Compound, Symmetry, Case, observed, Theory, Result
TaW2, I4/mmm, -, -, r2SCAN meta-GGA, E_hull 0.0 meV per atom; cohesion energy 8.08 eV per atom; N(EF) 0.38 per eV per atom; bare Sommerfeld coefficient 2.73 mJ/(mol K²); ρ 18.43 g cm⁻³; ΔEf with SOC -0.115 eV per atom
V2O3, C2/m, -, -, PBEsol+DMFT, Sommerfeld parameter γ 55.30 mJ/(mol K²)
double perovskite NaPr2IrO6, -, -, -, r2SCAN meta-GGA, molar heat capacity at constant volume at 50 K 38 J/(mol K); molar heat capacity at constant volume at 100 K 90 J/(mol K); molar heat capacity at constant volume at 200 K 164 J/(mol K); molar heat capacity at constant volume at 298 K 200 J/(mol K); molar heat capacity at constant volume at 600 K 235 J/(mol K); molar heat capacity at constant volume at 1000 K 244 J/(mol K)
V2TeSe6, P-31m, on the lattice of Sn2TeSe6, -, PBEsol+DMFT, Sommerfeld parameter γ 146.16 mJ/(mol K²)
Ce2USe4, "I-42d, #122", -, -, r2SCAN+rVV10, E_hull 3 meV per atom; cohesion energy 5.63 eV per atom; N(EF) 0.68 per eV per atom; bare Sommerfeld coefficient 11.13 mJ/(mol K²); ρ 7.79 g cm⁻³; ΔEf with SOC -1.972 eV per atom
LaAg4Si2, "Cmmm, #65", -, -, r2SCAN meta-GGA, E_hull 37 meV per atom; cohesion energy 3.85 eV per atom; N(EF) 0.34 per eV per atom; bare Sommerfeld coefficient 5.60 mJ/(mol K²); ρ 7.78 g cm⁻³
Ca3Pd2Ag7, R-3m, -, -, r2SCAN meta-GGA, E_hull 53 meV per atom; cohesion energy 3.17 eV per atom; N(EF) 0.42 per eV per atom; bare Sommerfeld coefficient 11.9 mJ/(mol K²); ρ 7.33 g cm⁻³
LaPd4Sn12, "Im-3, #204", -, -, r2SCAN meta-GGA, E_hull 33 meV per atom; cohesion energy 3.85 eV per atom; N(EF) 0.47 per eV per atom; bare Sommerfeld coefficient 18.7 mJ/(mol K²); ρ 7.83 g cm⁻³; ΔEf with SOC -0.351 eV per atom
schafarzikite-type ZnSb2O4, -, -, -, r2SCAN meta-GGA, molar heat capacity at constant volume at 50 K 35.0 J/(mol K); molar heat capacity at constant volume at 100 K 72.8 J/(mol K); molar heat capacity at constant volume at 200 K 117.6 J/(mol K); molar heat capacity at constant volume at 298 K 140.7 J/(mol K); molar heat capacity at constant volume at 600 K 164.5 J/(mol K); molar heat capacity at constant volume at 1000 K 170.8 J/(mol K)
cotunnite (PbCl2), Pnma, at 2 GPa, "PbCl2 (C23, Pnma) at ambient pressure: heat capacity 77.8 J/(mol K) (298 K); PbCl2 (Pnma) at ambient pressure: linear thermal expansion coefficient 31 10⁻⁶/K (293 to 393 K); PbCl2 (orthorhombic, Pnma) at ambient pressure: standard entropy 136 J/(mol K) (298 K)", PET-OMAD-S (machine-learned potential), frequency of the lowest Γ-point optical mode (negative values denote imaginary frequencies) 25.00 cm-1; isotropically averaged linear thermal expansion coefficient (TEC) at room temperature 21.24 ppm/°C; Grüneisen parameter at room temperature 1.539; constant-pressure heat capacity at room temperature 74.46 J/(mol K); entropy at 298.15 K 129.75 J/(mol K)
VPdGa, "P-62m, #189", -, -, PBEsol+DMFT, Sommerfeld parameter γ 27.591 mJ/(mol K²)
Na2MgSn, "P63/mmc, #194", -, -, r2SCAN meta-GGA, molar heat capacity at constant volume at 50 K 37.6 J/(mol K); molar heat capacity at constant volume at 100 K 71.6 J/(mol K); molar heat capacity at constant volume at 200 K 90.8 J/(mol K); molar heat capacity at constant volume at 298 K 95.6 J/(mol K); molar heat capacity at constant volume at 600 K 98.8 J/(mol K); molar heat capacity at constant volume at 1000 K 99.2 J/(mol K)